{"formula": "AgPd9La2", "sg": "P4/mmm, tetragonal", "xc": "r2SCAN", "formation energy [eV per atom]": -0.53}
{"formula": "MoNb2Si2", "sg": "P4/mbm, tetragonal", "xc": "HSE06", "formation energy [eV per atom]": -0.65}